First-principles data

Calculations on monoclinic Ba₂SrCu₃O₆ in C2/m with DFT (PBEsol) yield a cell volume of 339.4 Å³ and a number of formula units Z of 2.

Calculations on triclinic Ca₂Fe₂₂O₃₃ in P1 with r²SCAN+U yield a cell volume (57 atoms) of 632.7 Å³ and a volume per atom of 11.10 Å³.

Calculations on AgAl in R-3m with r2SCAN meta-GGA yield a cell volume (hexagonal axes, 6 atoms) of 98.82 Å³.

Calculations on fcc copper with DFT (PBE) yield a cell volume (4 atoms) of 48.05 Å³ and a volume per atom of 12.01 Å³.

With r2SCAN meta-GGA, we obtain for ScInW2O8 in P-3m1 a cell volume (12 atoms) of 215.9 Å³.

Calculations on Ag2Ga2SeSTe2 in C2 with r2SCAN meta-GGA yield a cell volume (16 atoms) of 425.4 Å³ and a volume per atom of 26.59 Å³.

With r²SCAN+rVV10+SOC, we obtain for hexagonal tin(II) oxide in P6₃mc a cell volume of 132.4 Å³, a number of atoms in the cell of 8 and a volume per atom of 16.55 Å³.

Calculations on TiSi3O8 in C2 with SevenNet-0 (machine-learned potential) yield a cell volume (24 atoms) of 435.4 Å³ and a volume per atom of 18.14 Å³.

With r2SCAN meta-GGA, we obtain for monoclinic NaCr₅Se₈ in C2/m a cell volume (Z = 2) of 584.1 Å³.

Calculations on FeRhAl2 in P4/mmm with DFT (PBEsol) yield a cell volume of 49.09 Å³ and a number of formula units Z of 1.

With DFT (PBE), we obtain for tetragonal CuGaBr₄ in P4̄2c a cell volume (Z = 2) of 385.1 Å³.

Calculations on Cu3Au-type ScPt₃ with DFT-LDA yield a cell volume of 60.27 Å³, a number of atoms in the cell of 4 and a volume per atom of 15.07 Å³.

With r2SCAN meta-GGA, we obtain for TaNbV2O10 in Pm a cell volume of 212.8 Å³ and a number of formula units Z of 1.

With r²SCAN+D4, we obtain for GaAl4As2Sb3 in I-4m2 a cell volume of 529.4 Å³ and a number of formula units Z of 2.

With MACE-MPA-0 (machine-learned potential), we obtain for hexagonal ZrCu₂Ge in P6₃/mmc a cell volume (Z = 2) of 123.3 Å³.

Calculations on tetragonal LaAgZnGa₂ in I4̄m2 with r2SCAN meta-GGA yield a cell volume of 203.1 Å³, a number of formula units Z of 2 and a volume per atom of 20.31 Å³.

With MACE-MPA-0 (machine-learned potential), we obtain for rhombohedral PtCu₅ in R3̄m a cell volume (hexagonal axes, Z = 3) of 280.8 Å³.

Calculations on tetragonal VFe₂ in I4/mmm with DFT-LDA (remark: doubtful) yield a cell volume of 66.97 Å³ and a number of formula units Z of 2.

With r2SCAN meta-GGA, we obtain for monoclinic FePt₃Ga in C2/c a cell volume of 292.0 Å³ and a number of formula units Z of 4.

Calculations on post-perovskite CaPtO₃ with DFT (PBEsol) yield a cell volume of 226.6 Å³ and a number of atoms in the cell of 20.

With HSE06 hybrid DFT, we obtain for rhombohedral elemental tin in R3̄m a cell volume (hexagonal axes, 9 atoms) of 243.7 Å³ and a volume per atom of 27.08 Å³.

Calculations on tetragonal ZrIr₂In in I4/mmm with r²SCAN+D3(BJ)-ATM yield a cell volume of 135.7 Å³ and a number of formula units Z of 2.

With SevenNet-l3i5 (machine-learned potential), we obtain for trigonal InScAl₂N₄ in P3m1 a cell volume of 103.5 Å³ and a number of atoms in the cell of 8.

With DFT (PBEsol), we obtain for rhombohedral CaBi₂HfO₆ in R3 a cell volume (hexagonal axes, 30 atoms) of 440.5 Å³ and a volume per atom of 14.68 Å³.